Calculated properties

crystal & symmetry & system & theory & remark & result \\
\hline
Li2GaAlTe4 & I-4 & - & r²SCAN+rVV10 & - & energy separation ΔE to the next valence band 0.12 eV \\
La2Al3Ge4 & Cmce, #64 & - & r2SCAN meta-GGA & - & C11 101 GPa; C12 47.8 GPa; C22 140 GPa; C23 49.7 GPa; C33 109 GPa \\
Ga2Al2N3Sb & Cmm2, #35 & - & mBEEF & - & E_form -0.30 eV/atom \\
MgHfO3 & Pnma, #62 & - & HSE06 hybrid DFT & - & theoretical band gap 6.09 eV \\
monoclinic In2Ge2O7 & - & - & r2SCAN meta-GGA & - & Ge 4p orbital occupancy per atom 1.0; centroid of the occupied Ge 4p PDOS (E_VBM = 0) -3.75 eV; O 2p orbital occupancy per atom 5.0; centroid of the occupied O 2p PDOS (E_VBM = 0) -2.01 eV \\
SnTe2S6 & C2/m & (40-1) surface, ending in S over Te, from the bulk band edges & r²SCAN+rVV10 & - & CBM depth below vacuum 4.92 eV \\
amorphous silicon potassium germanium oxide (K/(Si+K+Ge) = 0.3, Ge/(Si+K+Ge) = 0.2) & - & - & r²SCAN+rVV10 & a learned potential made the glass; the cells have voids & mass density 2.63 g/cm3 \\
half-Heusler LuPtBi & F-43m & - & DFT-LDA & - & E_form -1.01 eV/atom \\
SrIrIn6 & Pmma & - & r2SCAN meta-GGA & - & N_4d(EF) of Sr in states/(eV·Sr atom) 0.23; N_5d(EF) of Ir in states/(eV·Ir atom) 0.25; N_5s(EF) of In in states/(eV·In atom) 0.065; N_5p(EF) of In in states/(eV·In atom) 0.18 \\
NiAu7Zn4 & P-1 & - & r2SCAN meta-GGA & - & worst-axis ρ0λ 17.6 ×10⁻¹⁶ Ω m² \\
Ta4MnSi3 & I4/mcm & - & r2SCAN meta-GGA & - & Ta 5d orbital occupancy per atom 4.2; normalized first moment of the occupied Ta 5d projected density of states about EF -2.75 eV; Mn 3d orbital occupancy per atom 5.8; normalized first moment of the occupied Mn 3d projected density of states about EF -2.54 eV; Si 3p orbital occupancy per atom 3.0; normalized first moment of the occupied Si 3p projected density of states about EF -4.16 eV \\
Y2Zn16Ga & R3m & - & r2SCAN meta-GGA & metallic, and in good metals electrons carry most of the heat & B/G 1.47; longitudinal sound velocity vL 4.98 km/s; transverse sound velocity 2.97 km/s; average acoustic velocity 3.29 km/s; Debye temperature θD 393 K; minimum phonon thermal conductivity 0.98 W/(m K) \\
SnTaS3 & Pnma & - & r²SCAN+rVV10 & - & electronic density of states N(EF) with SO coupling 0.38 per eV per atom \\
Li7Pb2 & P-3m1, #164 & - & r2SCAN meta-GGA & - & minimum plasma frequency over polarization directions 2.70 eV; intermediate principal plasma energy normalized to the largest 1; solar absorption efficiency of a flat surface 50 %; visible light transmittance of a film 10 nm thick 46 %; negative of the ratio of the real to the imaginary part of the permittivity at 532 nm 0.00; reflectivity at 532 nm 33 % \\
Y3MnAl3Si2 & P-62m, #189 & - & optPBE-vdW & - & E_form -0.63 eV/atom \\
SnSe2 on HfS2 & - & - & r²SCAN+rVV10 with HSE06 band edges & - & conduction-band offset (SnSe2 minus HfS2) -0.197 eV \\
CaTiTaIr2 & I-4m2, #119 & - & r2SCAN meta-GGA & - & g(EF) 0.61 per eV per atom \\
Ba2NiPtO6 & P3m1, #156 & - & HSE06 hybrid DFT & doubtful: it includes the strain energy of another functional's geometry & E_form -1.68 eV/atom \\
Mg5CdO6 (131) surface & C2/m, #12 & O-terminated, with Mg5CdO4 beneath & r2SCAN meta-GGA & - & E_CBM − ESS (lowest unoccupied surface state) 0.60 eV; direction-averaged surface stress (tensile positive) 3.5 N/m \\
Ca5MgCl12 & C2/m, #12 & - & r²SCAN+rVV10 & - & hole effective mass perpendicular to the ab plane 0.81 m0; a-axis hole effective mass 3.5 m0; effective hole mass parallel to b 3.5 m0 \\
TaMoSi4C6 & P3m1, #156 & - & MACE-MPA-0 (machine-learned potential) & - & wavenumber of the lowest-lying optical phonon at the Brillouin zone centre (negative if imaginary) 62.81 cm-1 \\
La2ScAu3Ge4 & P-4m2, #115 & - & r2SCAN meta-GGA & - & dip position in the reflection spectrum 670 nm; R at the reflectance dip 49 % \\
NbSe2 & P63/mmc, #194 & - & r²SCAN+rVV10+SOC & - & near-Fermi-level density of states (DOS, window half-width ≈ 0.4 eV) 0.594 states/eV per atom \\
Zr4Fe2Pd2Bi3Sb & C2, #5 & with the lattice vectors of Zr4Fe2Ni2Bi3Sb & r2SCAN meta-GGA & - & wavenumber of the lowest-lying optical phonon at the Brillouin zone centre (negative if imaginary) 83.43 cm-1 \\